First-principles data

According to DFT (r2SCAN), Mo4Rh2Ir3 (C2/m) has an interband contribution to ε_2 at 3 eV of 29 and an interband contribution to ε_2 at 5 eV of 11.

At the DFT (PBEsol) level, GdTlS2 (R-3m) shows a C44 of 30.11 GPa, a max. atomic spin moment m_s of 6.772 Bohr magnetons, a Voigt-Reuss-Hill Poisson ratio ν_VRH of 0.265, a longitudinal sound speed in the polycrystalline material of 3.537 km s⁻¹, a polycrystalline transverse sound velocity of 2.000 km s⁻¹ and an elastic Debye temperature θ_D of 224.9 K.

At the DFT (r2SCAN) level, Hf2Ni (I4/mcm) shows a pressure derivative of the highest mode frequency of 4.3 cm-1/GPa, a −∂ln ν/∂ln V for the topmost phonon mode of 2.76, a min. Grüneisen γ (modes ≥ 50 cm-1) of 0.7 and a bulk modulus B of 137 GPa.

At the r2SCAN with HSE06's shift level, non-crystalline SiZrON (36 at.% Si, 4 at.% Zr, 19.8 at.% O and 40.2 at.% N) (remark: a learned potential made the glass) shows a calculated Tauc-plot optical bandgap of 3.519 eV and a real part of the refractive index at 633 nm of 1.949.

At the DFT (r2SCAN) level, Ba3Fe2PtO9 (P63mc) shows a distance to the convex hull of 2 meV atom⁻¹, a cohesive energy of 5.20 eV atom⁻¹, a mass per unit volume of 7.27 g/cc and a DFT+SOC formation energy of -2.092 eV atom⁻¹.

At the hybrid DFT (HSE06) level, Ca5Tl4Sn (P4/mmm) shows a ΔH_f of -0.49 eV atom⁻¹.

According to r2SCAN+rVV10, Cu(HSeO3)2·2H2O (P21/c) has a max. phonon frequency of 3587 cm-1, an ω_LO,max at Γ of 3587 cm-1, an average phonon frequency of 827 cm-1, a Debye temperature Θ_D based on the mean phonon frequency ⟨ω⟩ of 1586 K, a largest gap in the vibrational density of states (VDOS) of 1219 cm-1 and a ZPVE of 153.7 meV atom⁻¹.

At the r2SCAN+rVV10 level, the (10-10) surface of Y2Zn6Ge3 (P-62m) (slab thickness = 12.9 Å) (remark: doubtful: it includes the strain energy of another functional's geometry) shows a surface energy of 1.35 J/m^2.

When TeO2 (Pbca) is measured, the bulk modulus is 51.3 GPa (orthorhombic). According to r2SCAN+D4, beta-TeO2 has a bulk modulus K of 35 GPa.

At the r2SCAN+rVV10 level, Na2InGaBr4 (P2/m) shows an electron effective mass m* of 0.60 m₀.

At the r2SCAN+rVV10 level, Ag2BeSnTe4 (I-42m) (for T = 300 K) shows a phonon frequency at 50% of cumulative κ_lat (grain size 100 nm) of 35 cm-1 and a phonon frequency at 90% of cumulative κ_lat (grain size 100 nm) of 64 cm-1.

At the DFT (r2SCAN) level, LaScPt2Ga2 (P-3m1) (remark: metallic, and in good metals electrons carry most of the heat) shows a κ_el at 300 K from the Wiedemann–Franz relation of 20 W/(m·K), a K/μ of 3.47, a v_l of 3.95 km s⁻¹, a shear wave velocity of 1.80 km s⁻¹, a Debye sound velocity v_D of 2.03 km s⁻¹, a T_Debye of 223 K and a theoretical minimum κ_L of 0.57 W/(m·K).